Computed values

monoclinic Pr2MgNiO6 [P21/m, monoclinic]; r2SCAN, harmonic; highest phonon frequency calculated with r2SCAN 733 cm-1; softest cell-doubling zone-boundary phonon in r2SCAN (imaginary frequencies given as negative) 53 cm-1; upper bound over lower bound of the lowest forbidden phonon frequency range (DFT-r2SCAN, 1 if there is none) 1.02; one-dimensional root-mean-square displacement of nickel at 0 K from r2SCAN 0.0331 Å; average vibrational frequency of Ni (r2SCAN) 344 cm-1; nickel mean force constant ⟨F⟩ calculated with r2SCAN 500 N/m